Computed values

LaSiO [R-3m], gap: own / r²SCAN, with independent particles / thickness for OD 3 at 193 nm 63 nm / thin-film refractive index (n) at λ = 193 nm 1.82 / film extinction coefficient at 193 nm 1.70
Ta3Ge [P42/n], gap: HSE06 / PBEsol, with independent particles / thickness for OD 3 at 193 nm 43 nm / thin-film refractive index (n) at λ = 193 nm 2.19 / film extinction coefficient at 193 nm 2.42